Calculated properties

Calculations on Pd3Ni5 (P2/m) with MACE-MPA-0 (machine-learned potential) yield a unit-cell volume (Z = 1) of 101.7 Å³.
Calculations on Al7O13PbTl3 (R3c) with r2SCAN meta-GGA yield a unit-cell volume (hexagonal axes) of 2292 Å³, a number of atoms in the cell of 144 and a volume per atom of 15.92 Å³.
With r2SCAN+rVV10, we obtain for S10Ta4Ti (R3m) a unit-cell volume (hexagonal axes) of 881.5 Å³ and a number of formula units Z of 3.
With r2SCAN meta-GGA, we obtain for FGeLa (Cmcm) a unit-cell volume of 238.2 Å³ and a number of formula units Z of 4.
Calculations on Pd4Cd3Ag2 (Immm) with DFT (PBEsol) yield a unit-cell volume of 294.9 Å³ and a number of formula units Z of 2.
Calculations on MoSb2 (Pnnm) with DFT-LDA yield a unit-cell volume of 137.4 Å³ and a number of formula units Z of 2.
With DFT (PBEsol), we obtain for ZrAl2Ge (I4/mmm) a unit-cell volume of 136.3 Å³ and a number of formula units Z of 2.
With r2SCAN meta-GGA, we obtain for Sc2Cd3Sn3 (P63/mcm) a unit-cell volume of 389.8 Å³ and a number of atoms in the cell of 16.
Calculations on Al3B4Be5 (P-43m) with r2SCAN meta-GGA yield a unit-cell volume of 115.7 Å³ and a number of formula units Z of 1.
Calculations on MgO8Ti4 (R-3m) with DFT (PBEsol) yield a unit-cell volume (hexagonal axes, 39 atoms) of 432.3 Å³.
Calculations on CuNi2Pd2 (Cmcm) with r2SCAN meta-GGA yield a unit-cell volume (Z = 4) of 252.4 Å³ and a volume per atom of 12.62 Å³.
Calculations on Li2Mn2OS2 (I4/mmm) with r2SCAN meta-GGA yield a unit-cell volume of 210.1 Å³ and a number of formula units Z of 2.
Calculations on B2Bi5Ga3 (I-4m2) with r2SCAN+SOC yield a unit-cell volume of 551.2 Å³ and a number of formula units Z of 2.
With rev-vdW-DF2, we obtain for PoS2 (P-3m1) a unit-cell volume (Z = 1) of 78.21 Å³.
With AM05, we obtain for BaLi2Sb2Sr (P-3m1) a unit-cell volume of 174.7 Å³ and a number of atoms in the cell of 6.
With HSE06 hybrid DFT, we obtain for Zr3TiO8 (Fmm2) a unit-cell volume of 526.1 Å³, a number of formula units Z of 4 and a volume per atom of 10.96 Å³.
Calculations on BeCrFeO4 (Pnma) with r2SCAN+U yield a unit-cell volume of 259.3 Å³, a number of atoms in the cell of 28 and a volume per atom of 9.260 Å³.
Calculations on AgAuNiSr (R3m) with HSE12 yield a unit-cell volume (hexagonal axes) of 275.2 Å³, a number of formula units Z of 3 and a volume per atom of 22.93 Å³.
Calculations on diamond cubic Si (Fd-3m) with MACE-MPA-0 (machine-learned potential) yield a unit-cell volume (8 atoms) of 163.4 Å³ and a volume per atom of 20.43 Å³.
Calculations on KEuFeO3 (Cmcm) with r2SCAN+U yield a unit-cell volume of 427.7 Å³ and a number of atoms in the cell of 24.
Calculations on CuSbSr (P6_3/mmc) with HISS+SOC yield a unit-cell volume of 157.5 Å³ and a number of formula units Z of 2.
With DFT-LDA, we obtain for L12 Rh3Ti a unit-cell volume of 53.60 Å³ and a number of formula units Z of 1.
With HSE06 hybrid DFT, we obtain for Br4Cl2CsInZn (C2) a unit-cell volume of 645.1 Å³ and a number of formula units Z of 2.
Calculations on CGeSi (C2/m) with DFT (PBEsol) yield a unit-cell volume of 170.6 Å³ and a number of formula units Z of 4.
Calculations on BaS2 (P6_3/mmc) with HSE06+D3 yield a unit-cell volume of 195.8 Å³ and a number of atoms in the cell of 6.
Calculations on AlCdCuS3 (Cm) with HSE06 hybrid DFT yield a unit-cell volume of 249.0 Å³, a number of atoms in the cell of 12 and a volume per atom of 20.75 Å³.
Calculations on CaCdSi (Cmcm) with DFT (PBEsol) yield a unit-cell volume of 269.1 Å³ and a number of formula units Z of 4.
With DFT (PBEsol), we obtain for MgHfPtZn (F-43m) a unit-cell volume (16 atoms) of 266.2 Å³.
With DFT (PBEsol), we obtain for HgS4SnTl2 (C2) a unit-cell volume of 416.0 Å³ and a number of atoms in the cell of 16.
Calculations on CsCu2F7 (Pmc2_1) with r2SCAN meta-GGA yield a unit-cell volume of 283.0 Å³ and a number of formula units Z of 2.
With r2SCAN meta-GGA, we obtain for Mg2ScTi3S8 (R-3m) a unit-cell volume (hexagonal axes) of 854.3 Å³, a number of atoms in the cell of 42 and a volume per atom of 20.34 Å³.
Calculations on FeHf3Ru2 (P4/mmm) with r2SCAN+rVV10 yield a unit-cell volume (6 atoms) of 97.56 Å³.